DFT results

MnCo2Sn in Fm-3m by HSEsol => magnetic moment 5.97 μB per formula unit
hexagonal Bi₂MnTi₆ in P6̄2m by r2SCAN => magnetic moment 0.00 μB per formula unit
orthorhombic Co₂ReWSi₂ in Cmc2₁ by r2SCAN => magnetic moment 0.00 μB per formula unit
orthorhombic Sc₃SbO₇ in C222₁ by PBEsol => magnetic moment 0.00 μB per formula unit
monoclinic Al₂Sr₃P₄ in C2/c by r2SCAN => magnetic moment 0.00 μB per formula unit
orthorhombic Y₂SbTe₄ in Cmcm by optB86b-vdW => magnetic moment 0.00 μB per formula unit
tetragonal Be₂Cu₂Co in I4/mmm by PBE => magnetic moment 0.00 μB per formula unit
trigonal CrGdTeO₆ in P3̄1c by r2SCAN+U => magnetic moment 0.00 μB per formula unit
rhombohedral Au₃Ba₂P₂I in R3̄m by PBE => magnetic moment 0.00 μB per formula unit
Mg2CoO3 in Immm by r2SCAN+U => magnetic moment 0.00 μB per formula unit
Li2Y2Co15 in P1 by r2SCAN => magnetic moment 24.00 μB per formula unit
tetragonal USbTe in P4/nmm by r2SCAN+rVV10 => magnetic moment 2.72 μB per formula unit
orthorhombic MgSrSi in Pnma by r2SCAN+rVV10 => magnetic moment 0.00 μB per formula unit
tetragonal Au₄CoRu₄ in I4/mmm by optB88-vdW (remark: another spin order may be lower) => magnetic moment 3.14 μB per formula unit
monoclinic Cr₅Ba₅O₁₄ in C2/m by PBE+U => magnetic moment 0.00 μB per formula unit
hexagonal AuCsSi in P6₃/mmc by r2SCAN => magnetic moment 0.00 μB per formula unit